Calculated properties

Crystal	Symmetry	System	Method	Remark	Result
LuPt2B	P6_222	free holes	r2SCAN + spin-orbit coupling	The undoped crystal's own electrons and holes change the coefficient by 10 μV/K or more up to 10²¹ per cm³ at 300 K, up to 10²¹ at 600 K and up to 10²¹ at 900 K, and the second set's often at heavier doping and lower temperature too. Those values, of which some even have their sign reversed, hang on the overlap, and on giving electrons and holes the same relaxation time. r2SCAN can close a real gap. HSE06 gives these bands no gap	maximum PF/τ at 300 K 2.4 ×10¹⁰ W/(m K² s); maximum PF/τ at 600 K 5.3 ×10¹⁰ W/(m K² s); maximum PF/τ at 900 K 3.9 ×10¹⁰ W/(m K² s)
PdSi3P2	P1	conduction-band electrons	r2SCAN + spin-orbit coupling	The undoped crystal's own electrons and holes change the coefficient by 10 μV/K or more up to 10¹⁸ per cm³ at 300 K, up to 10¹⁹ at 600 K and up to 10²⁰ at 900 K, and the second set's often at heavier doping and lower temperature too. Those values hang on the gap, and on giving electrons and holes the same relaxation time. r2SCAN usually makes a gap too narrow. HSE06 gives these bands a gap of 0.35 eV	highest power factor normalised by the relaxation time at 300 K with a Seebeck coefficient of magnitude no less than 100 microvolts per K 3.4 ×10¹⁰ W/(m K² s); highest power factor normalised by the relaxation time at 600 K with a Seebeck coefficient of magnitude no less than 100 microvolts per K 11 ×10¹⁰ W/(m K² s)
SrAgAlF6	P-31c	holes	HSE06 + spin-orbit coupling	The holes are so heavy that they may hop rather than move in bands, which the calculation assumes	maximum PF/τ at 300 K 1.7 ×10¹⁰ W/(m K² s); maximum PF/τ at 600 K 1.4 ×10¹⁰ W/(m K² s); maximum PF/τ at 900 K 1.1 ×10¹⁰ W/(m K² s)
rock salt ZrC	-	conduction-band electrons	r2SCAN + spin-orbit coupling	The undoped crystal's own electrons and holes change the coefficient by 10 μV/K or more up to 10²¹ per cm³ at 300 K, up to 10²¹ at 600 K and up to 10²¹ at 900 K, and the second set's often at heavier doping and lower temperature too. Those values hang on the overlap, and on giving electrons and holes the same relaxation time. r2SCAN can close a real gap. HSE06 gives these bands no gap	maximum PF/τ at 300 K 2.8 ×10¹⁰ W/(m K² s); maximum PF/τ at 600 K 9.1 ×10¹⁰ W/(m K² s); maximum PF/τ at 900 K 15 ×10¹⁰ W/(m K² s)